DFT results

With DFT (r2SCAN), we obtain for tetragonal molybdenum monoboride (temperature: 600 K) (remark: metallic, and in good metals electrons carry most of the heat; by r2SCAN, their part is 55 W/(m K) at 300 K; the lattice part leaves out scattering by electrons, so may be too high) a phonon thermal conductivity (κ_ph) of 21 W/m·K, an isotopically pure κ_ph of 29 W/m·K, a lattice thermal conductivity κ_L for 100 nm grains of 14 W/m·K, a lattice heat diffusivity of 5.6 mm²/s, an isochoric volumetric heat capacity of 3.69 MJ/(m³ K) and an anharmonic phonon linewidth as a percentage of phonon frequency (weighted by heat capacity) of 0.75.